| formula | symmetry | theory | result |
|---|---|---|---|
| hexagonal CrF3 | P6_322, No. 182 | r2SCAN+U+rVV10 | unit cell volume (8 atoms) 86.64 Å³; volume per atom 10.83 Å³ |
| NaNb2Se4 | P-3m1 | r²SCAN | volume of the unit cell 152.1 Å³; number of formula units Z 1 |
| ZrAs | Fm-3m | PET-OMat-S (machine-learned potential) | conventional cell volume (8 atoms) 163.7 Å³ |
| hexagonal BaPtAs | P6_3/mmc, No. 194 | LDA | cell volume V 149.7 Å³; number of atoms in the cell 6 |